According to DFT (r2SCAN), cubic Zr2C has a vibrational Helmholtz free energy at 50 K of 56 meV per atom, a vibrational Helmholtz free energy at 100 K of 55 meV per atom, a vibrational Helmholtz free energy at 200 K of 44 meV per atom, a vibrational Helmholtz free energy at 298 K of 25 meV per atom, a vibrational Helmholtz free energy at 600 K of -71 meV per atom and a vibrational Helmholtz free energy at 1000 K of -256 meV per atom.
According to DFT (r2SCAN), Cr2AsSe (P-6m2) has an absorptive part of the interband relative permittivity at 0.5 eV of 35, an absorptive part of the interband relative permittivity at 0.75 eV of 18, an absorptive part of the interband relative permittivity at 1 eV of 13, an absorptive part of the interband relative permittivity at 1.25 eV of 15, an absorptive part of the interband relative permittivity at 1.5 eV of 11 and an absorptive part of the interband relative permittivity at 2 eV of 8.1.
According to B3LYP, cubic NiLuLiSi (F-43m, no. 216) has a computed band gap Eg of 1.3 eV.
At the DFT-PBEsol level, lanthanum at the yttrium position (LaY) in tetragonal InZn2Y2 (P4/mbm, no. 127) (1 in 12) shows a DOS within ~0.4 eV of EF of 0.766 states/eV per atom.
At the DFT (r2SCAN) level, tetragonal PaCr2LiO8 (I-4m2, no. 119) shows a Vzz(Li) of 0.043 ×10²¹ V/m², a Li quadrupolar asymmetry parameter ηQ of 0.00, a Li NQCC (absolute value) of 0.041 MHz and a highest zero-field quadrupole resonance frequency of the Li nuclei of 0.021 MHz.
According to hybrid DFT (HSE06), Sb on Si's site next to a vacancy of Si in diamond cubic Si (Fd-3m) (remark: the host may rearrange around v_Si(-2)) has a complex binding energy (Fermi level at the conduction band minimum, positive if bound) of 1.67 eV.
At the hybrid DFT (HSE06) level, phosphorus at the sulfur position (PS) (site 2 of 3) in monoclinic Zn8S3Se2Te3 (Pm, no. 6) (1 in 6) shows a computed widest DOS gap near the Fermi level EF of 1.887 eV and a computed energy of the lowest unoccupied state relative to the highest occupied state of 0.000 eV.
At the r2SCAN+U level, PbFeO(BO3) (Pnma) shows a B 2p PDOS per atom integrated over occupied states of 1.0, a boron 2p band centre (filled states only, valence band top at zero) of -4.65 eV, an O 2p PDOS per atom integrated over occupied states of 5.0 and an oxygen 2p band centre (filled states only, valence band top at zero) of -3.08 eV.
According to r2SCAN+rVV10, Sr2CdAsP (Cmc21) has a mean atomic volume of 28 A^3/atom.
According to r2SCAN+D4, monoclinic C18H8N4O2 (C2/m, no. 12) (at 4 GPa) has a harmonic average of the effective mass of holes over crystal directions of 1.621 m_0.
According to DFT-PBEsol, orthorhombic PbAu2Ag (Cmc21, no. 36) (-0.75% biaxial strain in the (100) plane) has an E(ε) − E(0) of 0.529 meV per atom and an average in-plane stress (σxx + σyy)/2 (tensile > 0) of -0.220 GPa.
At the r2SCAN+U level, CsTl2UCl6 (R3) shows a mean atomic volume of 38 A^3/atom.
According to r2SCAN+rVV10, orthorhombic Sn2CuAgSe4 (Fmm2, no. 42) has a computed Eg^SOC of 0.00 eV.
According to r2SCAN with HSE06 band edges, In on Si's site in Ir3Si5 (P21/c) (site 4e at 0.45 0.22 0.31, in the growth that favours it most) has a ΔEf(q = 0) with the Fermi energy at the VBM of 1.33 eV and a ΔEf(q = -1) with the Fermi energy at the VBM of 1.35 eV.
According to HSE06+BSE, rhombohedral TiBi2CaO6 (R3, no. 146) (at 8 GPa) has a median optical excitation energy of 6.063 eV.
According to HSEsol, KCuSn2Te3 (P63mc) has a mean atomic volume of 30 A^3/atom.